DFT results

- Ge2Te3 (space group P-31m), (0001) surface, ending in 3 Te over Ge: r²SCAN+rVV10 Δz of surface Te (positive away from the slab center) -0.01 angstrom
- cubic Nb₂WAl (space group Fm3̄m, No. 225): DFT-PBEsol (remark: without LO-TO splitting) ω_max(Γ) 315 1/cm
- monoclinic TiSi₂O₆ (space group C2, No. 5), +1.8% shear strain between [001] and [010]: DFT-PBEsol hole effective mass (harmonic mean over directions) 2.657 m₀, strain energy Es 0.315 meV atom⁻¹, shearing stress (τ) 0.376 GPa
- trigonal BaIrSbO₆ (space group P312, No. 149): DFT-r2SCAN E_hull 39 meV atom⁻¹, energy of cohesion 4.91 eV per atom, calculated density 6.47 g cm⁻³, energy of formation including the spin-orbit interaction -1.715 eV per atom
- amorphous zinc germanium indium oxide (Ge/(Zn+Ge+In) = 0.19, In/(Zn+Ge+In) = 0.13): r²SCAN+rVV10 (remark: a learned potential made the glass) mass density (ρ) 5.53 g cm⁻³
- tetragonal AgGaSnS₄ (space group I4̄, No. 82), at 600 K: r²SCAN+rVV10 a-axis κph within one 100 nm crystallite 0.84 W/mK, b-axis lattice thermal conductivity of a single 100 nm grain 0.84 W/mK, lattice thermal conductivity κL of an individual 100 nm crystallite along the c axis 0.91 W/mK
- monoclinic ThB₂O₅ (space group C2/c, No. 15), conduction electrons: r²SCAN with spin–orbit coupling (remark: The electrons are so heavy that they may hop rather than move in bands, which the calculation assumes) S (600 K, doping 1e+18 cm⁻³) -839 μV K⁻¹, S (600 K, doping 1e+19 cm⁻³) -640 μV K⁻¹, S (600 K, doping 1e+20 cm⁻³) -442 μV K⁻¹, S (600 K, doping 1e+21 cm⁻³) -242 μV K⁻¹
- MgCu4Sn (space group F-43m): PBEsol with spin–orbit coupling Tc with μ* = 0.10 0.00 K, Tc with μ* = 0.16 0.00 K
- trigonal LaPdBr (space group P3̄m1, No. 164): r²SCAN+rVV10 shifted to the HSE06 gap long-wavelength limit of the optical refractive index n∞ 3.74, optical permittivity ε_opt 14.0, refractive index n (λ = 589 nm) 1.93, birefringence in the long-wavelength limit 0.972, birefringence Δn at 589 nm 0.351, direct absorption edge (α = 1 μm⁻¹) 1.10 eV
- cubic HfNiSb (space group F4̄3m, No. 216): DFT-r2SCAN real relative permittivity (n² − k²) at 633 nm 11, imaginary part of the dielectric function at 633 nm 6.0
- monoclinic GaTiF₅ (space group C2/c, No. 15): r²SCAN+U (remark: has imaginary modes; without LO-TO splitting) ω_max(Γ) 628 1/cm
- W3Te2S4 (space group P3m1): r²SCAN+rVV10 shifted to the HSE06 gap computed absorption onset relative to the band gap 0.97 eV, direct absorption edge (α = 10 μm⁻¹) 1.65 eV, direct optical absorption coefficient α at λ = 589 nm 21 per μm, ideal PCE at 0.5 μm absorber thickness (direct transitions only) 0.5 %
- triclinic C₁₆H₇CuN₉ (space group P1̄, No. 2): r²SCAN+rVV10 Pugh's ratio B/G 2.33, longitudinal wave velocity 3.65 km/s, shear sound velocity 1.91 km/s, average sound velocity 2.13 km/s, Debye characteristic temperature 283 K, minimum lattice thermal conductivity κ_min 0.82 W/mK
- monoclinic Sr₂Pd₂Bi (space group C2/c, No. 15): r²SCAN+rVV10 resistivity–mean free path product along the worst axis 48.7 ×10⁻¹⁶ Ω m²
- rhombohedral SrGa₂As₂ (space group R3̄m, No. 166): r²SCAN+rVV10 zz component of the Sr electric-field-gradient tensor in its principal axis system -0.06 ×10²¹ V/m², asymmetry parameter of the electric field gradient at Sr 0.00, magnitude of the Sr quadrupole coupling constant 0.427 MHz, Sr NQR frequency ν_NQR (highest line) 0.071 MHz, zz component of the Ga electric-field-gradient tensor in its principal axis system -6.71 ×10²¹ V/m², asymmetry parameter of the electric field gradient at Ga 0.00
- tetragonal Pt₁₂Ga₃Si (space group P4/mmm, No. 123): DFT-r2SCAN real relative permittivity (n² − k²) at 633 nm 20, imaginary part of the dielectric function at 633 nm 46
- tetragonal AgBiCr₂O₈ (space group I4̄, No. 82), Crᵢ: r²SCAN with HSE06 band edges (remark: further charges may be stable; By its imaginary polar vibration the perfect crystal would distort at 0 K, and these numbers are for the undistorted form) transition level ε(6+/5+) measured down from the CBM 2.47 eV, transition level ε(5+/2+) measured from the VBM 1.37 eV, transition level ε(5+/2+) measured down from the CBM 1.17 eV, transition level ε(2+/1+) measured from the VBM 1.73 eV
- Ga2Se5 (space group Pnnm): r²SCANh optical permittivity ε_opt 8.36, minimum optical phonon frequency at q = 0 -107 1/cm, wavenumber of the highest vibrational mode at the Brillouin zone center with TO–LO splitting 300 1/cm
- fcc Ag(110) covered by orthorhombic LaScO₃(001): r²SCAN+rVV10 (remark: an idealized interface; this method failed its lab check) frozen-ion inverse interfacial capacitance 2.2 m²/F, ΔEOT (frozen ions) 0.8 angstrom
- Mg3CuAg4 (space group I4/mmm): DFT-r2SCAN 3d orbital population per Cu atom (occupied states) 9.8, centroid of the occupied Cu 3d PDOS (EF = 0) -2.51 eV, 4d orbital population per Ag atom (occupied states) 9.9, centroid of the occupied Ag 4d PDOS (EF = 0) -5.34 eV
- rutile germanium dioxide, N_O–Hᵢ center: DFT-r2SCAN (remark: N_O–H_i(+6) can rearrange into a lower defect; N_O–H_i(+6) may not be converged; N_O–H_i(+4) may not be converged; the host may rearrange around N_O–H_i(+6)) transition level ε(6+/4+) measured from the VBM -0.91 eV
- Cu3AsSe2S2 (space group C2), holes: r²SCAN with spin–orbit coupling (remark: The undoped crystal's own electrons and holes change the coefficient by 10 μV/K or more up to 10²¹ per cm³ at 300 K, up to 10²¹ at 600 K and up to 10²¹ at 900 K, and the second set's often at heavier doping and lower temperature too. Those values hang on the overlap, and on giving electrons and holes the same relaxation time. r2SCAN can close a real gap. HSE06 gives these bands a gap of 0.21 eV) S (900 K, doping 1e+18 cm⁻³) 49 μV K⁻¹, S (900 K, doping 1e+19 cm⁻³) 50 μV K⁻¹, S (900 K, doping 1e+20 cm⁻³) 56 μV K⁻¹, S (900 K, doping 1e+21 cm⁻³) 83 μV K⁻¹
- tetragonal Sr₂Pd₄SnBi₃ (space group P4̄m2, No. 115): r²SCAN+rVV10 CIE 1976 lightness 74, a* coordinate in CIELAB color space 12, b* (CIELAB color) 22, CIELAB chroma C* 25
- tetragonal Co₄Al₃Ge (space group P4/mmm, No. 123), -1% biaxial strain in the (001) plane: DFT-r2SCAN mean density of states in a window of roughly ±0.2 eV centred on EF 0.314 states/eV per atom, electron spin polarization in an energy window around EF 53.82 %, highest spin magnetic moment among all atomic sites 0.783 Bohr magnetons, strain energy Es 2.148 meV atom⁻¹, mean in-plane stress σ∥ (positive = tensile) -3.076 GPa
- orthorhombic SrCr₆Ge₆ (space group Amm2, No. 38): DFT-r2SCAN C44 62.9 GPa, C55 79.8 GPa, C66 71.8 GPa
- monoclinic holmium oxysulfate (space group C2/c, No. 15), at 300 K: DFT-r2SCAN median mean free path of heat-carrying phonons 10 nm, median vg of heat-carrying phonons 2.2 km/s, median lifetime of heat-carrying phonons 5.1 ps
- hexagonal VMoSi (space group P6̄2m, No. 189): DFT-PBEsol ΔEf -0.42 eV per atom
- orthorhombic Ag₂Au₄Sn (space group Cmmm, No. 65): DFT-r2SCAN volume-specific absorption cross-section σ_abs/V of a small sphere in H₂O (400–700 nm) 23 μm²/μm³, volume-specific absorption cross-section σ_abs/V of a small sphere in H₂O (700–1350 nm) 2.6 μm²/μm³
- trigonal SrIr₂P₂ (space group P3₂21, No. 154): DFT-r2SCAN ΔEf -1.04 eV per atom
- lithium niobate-type zinc metagermanate, valence-band holes: r²SCAN with spin–orbit coupling largest ratio of power factor to scattering time at 300 K 19 ×10¹⁰ W/(m K² s), largest ratio of power factor to scattering time at 600 K 40 ×10¹⁰ W/(m K² s), largest ratio of power factor to scattering time at 900 K 51 ×10¹⁰ W/(m K² s)
- rhombohedral Ba₆PdPt₂Au (space group R3, No. 146): DFT-r2SCAN average net Bader charge per Ba atom 1.08 e, average net Bader charge per Pd atom -1.56 e, average net Bader charge per Pt atom -1.74 e, average net Bader charge per Au atom -1.41 e
- monoclinic AgCdInSe₃ (space group Cm, No. 8): HSE06 with spin–orbit coupling thermoelectric power of the undoped crystal at 600 K with density-of-states scattering -573 μV K⁻¹, thermoelectric power of the undoped crystal at 900 K with density-of-states scattering -375 μV K⁻¹